Formula & Symmetry & Method & Remark & Result \\
\hline
CaScS$_2$ & P4/mmm, no. 123 & HSE06 & - & computed E$_g$ 0.00 eV \\
Ba$_2$Sr$_2$P$_2$O & I4/mmm, no. 139 & r²SCAN+SOC & The undoped crystal's own electrons and holes change the coefficient by 10 μV/K or more up to 10¹⁸ per cm³ at 900 K, and the second set's often at heavier doping and lower temperature too. Those values hang on the gap, and on giving electrons and holes the same relaxation time. r2SCAN usually makes a gap too narrow. HSE06 gives these bands a gap of 1.19 eV & undoped a-axis Seebeck coefficient at 600 K -260 μV/K; undoped a-axis Seebeck coefficient at 900 K -254 μV/K; Seebeck coefficient S$_c$ of the undoped material at 600 K -226 μV/K; Seebeck coefficient S$_c$ of the undoped material at 900 K -161 μV/K \\